DFT results

## AlPd5P (P4/mmm, #123)
DFT-HSE06 results
computed band gap: 0.00 eV

## WMn3Te8 (R-3m)
BEEF-vdW results
density of states within about 0.4 eV of the Fermi level: 0.595 states/eV per atom
spin polarisation near the Fermi level: 3.62 %
largest spin moment on one atom: 3.173 μB

## c-In2O3, pair made of W on the In site and an interstitial H atom
PBE0 results
binding energy (positive if they attract) (W_In(+3) + H_i(+1) → W_In–H_i(+4)): -0.89 eV

## MgTiO4B (Pmc21, #26)
r²SCAN+U results
largest spin moment within a sphere: 0.69 μB
best other order less best altermagnet: -21 meV per magnetic atom

## TiRh6In5 (Cmmm)
DFT-r2SCAN results
absorption of a small sphere in water (400 to 700 nm): 14 μm²/μm³
absorption of a small sphere in water (700 to 1350 nm): 4.8 μm²/μm³

## CsTlIn2I8 (R-3)
r²SCAN+rVV10 results
energy above hull: 14 meV/atom
cohesive energy: 2.52 eV/atom
density: 4.77 g/cm³
formation energy with spin-orbit coupling: -0.824 eV/atom

## Os on a CdTe (110) substrate
DFT-r2SCAN results
interface energy: 2.51 J/m²

## CoZn2Al6 (P-62m)
DFT-PBEsol results
density of states within about 0.2 eV of the Fermi level: 0.396 states/eV per atom

## MoS1.25Se0.75 (P63/mmc, #194), randomly substituted solid solution
DFT-HSE06 results
computed band gap: 1.46 eV

## Rh2ZrMg (Fm-3m, #225)
DFT-r2SCAN results
permittivity at 633 nm (ε1): 0.55
permittivity at 633 nm (ε2): 7.8

## Nb2ZrScN4 (R-3m, #166)
DFT-PBEsol results
density: 7.20 g/cm³
energy above competing phases: 96 meV/atom
states at Fermi level: 0.34 per eV per atom

## In3Au2Sr3 (Cmcm, #63)
DFT-r2SCAN results
states at the Fermi level per eV per atom of its element (Sr 4d): 0.61
states at the Fermi level per eV per atom of its element (Au 5d): 0.094
states at the Fermi level per eV per atom of its element (In 5s): 0.044
states at the Fermi level per eV per atom of its element (In 5p): 0.90

## wurtzite-stannite SnHgAg2Se4, interstitial H atom
DFT-HSE06 results
transition level above valence band (+1/0): 0.47 eV
transition level below conduction band (+1/0): 0.00 eV

## P2O5 on a Si3Ge substrate
dielectric-dependent PBE0 results
remark: a learned potential made the glass; this method failed its lab check
computed insulator gap: 8.908 eV

## bilayer HfGeTe
r²SCAN+rVV10 results
normal stiffness: 35.7 GPa/nm
shear stiffness: 35.2 GPa/nm
gap between the layers' outermost nuclei: 3.03 Å

## ordered Rb0.5Li0.5AgCl2 (I222, #23)
r²SCAN+rVV10 results
distance to the next valence band: 1.48 eV

## Sn25Sb2S51 (P3, #143)
HSE06+D3 results
computed band gap: 0.91 eV

## In2Pd5Ba (Immm, #71)
DFT-r2SCAN results
states at the Fermi level: 0.33 per eV per atom

## YRh5 on GaAs(001)
r²SCAN with HSE06 band edges results
remark: this method failed its lab check
electron barrier: 0.55 eV
hole barrier: 0.67 eV

## As2P (Cm, #8)
r²SCAN+rVV10 shifted to the HSE06 gap results
refractive index at 589 nm (at 18° from c): 3.74
refractive index at 589 nm (at 50° from a): 4.16
refractive index at 589 nm (along b): 4.26

## CuRh2Y2 (Immm, #71)
DFT-r2SCAN results
bulk modulus: 117 GPa

## AgBi(CO3)2 (C2/c)
DFT-r2SCAN results
field gradient Vzz (Ag): -15.7 ×10²¹ V/m²
field gradient's asymmetry (Ag): 0.38
field gradient Vzz (Bi): 2.77 ×10²¹ V/m²
field gradient's asymmetry (Bi): 0.46
quadrupole coupling size (Bi): 28.3 MHz
highest NQR line (Bi): 4.63 MHz

## AlMnNb (Imma, #74)
DFT-r2SCAN results
volume: 15.3 Å³/atom

## a-PbO-Al2O3-Bi2O3-TeO2 (molar ratio 30.4:9.9:7:52.6)
r²SCAN+rVV10 results
remark: a learned potential made the glass
electronic dielectric constant: 4.32
static dielectric constant: 18.5

## HfS2 (Fd-3m, #227)
PET-OMat-S (machine-learned potential) results
mean lattice thermal conductivity at 300 K: 4.086 W/(m K)
mean lattice thermal conductivity at 300 K with a single isotope of each element: 4.102 W/(m K)

## trigonal La2O3 (0001) on InSe (0001) (P63/mmc)
r²SCAN+rVV10 results
work of separation: 0.420 J/m²
shortest distance across: 3.36 Å
interface dipole: 0.0550 eV

## BiRb2CsI6 (R3, #146)
r²SCAN+rVV10 results
energy above hull: 65 meV/atom
cohesive energy: 2.58 eV/atom
density: 4.06 g/cm³
formation energy with spin-orbit coupling: -1.171 eV/atom

## Cu2SrF8 (I422, #97)
DFT-r2SCAN results
field gradient Vzz (Sr): -1.54 ×10²¹ V/m²
field gradient's asymmetry (Sr): 0.00
quadrupole coupling size (Sr): 11.4 MHz
highest NQR line (Sr): 1.89 MHz
field gradient Vzz (Cu): -23.7 ×10²¹ V/m²
field gradient's asymmetry (Cu): 0.02

## ZnSe2O5 (Pbcn, #60), O-site vacancy, 8d site (0.2, 0.21, 0.16)
r²SCAN with HSE06 band edges results
remark: further charges may be stable
unpaired electrons (charge +2): 0.00
unpaired electrons (charge +1): 1
unpaired electrons (charge 0): 0.00

## amorphous Sn80Hf15In5 oxide
r²SCAN+rVV10 results
remark: a learned potential made the glass; this method failed its lab check; its conductivities tend to be low
Allen-Feldman thermal conductivity (600 K): 0.953 W/(m K)

## HgLi2I4 (I-42m, #121)
r²SCAN shifted to the HSE06 gap + spin-orbit coupling results
refractive index at long wavelengths: 2.06
electronic permittivity: 4.23
refractive index at 589 nm: 2.19
birefringence at long wavelengths: 0.033
birefringence at 589 nm: 0.045
onset of direct absorption at 1 per μm: 2.75 eV

## Pu3CaRb4O12 (Im-3m, #229)
r²SCAN shifted to the HSE06 gap results
direct absorption at 589 nm: 0.00 per μm
efficiency of an ideal solar cell 0.5 μm thick by direct absorption: 15.2 %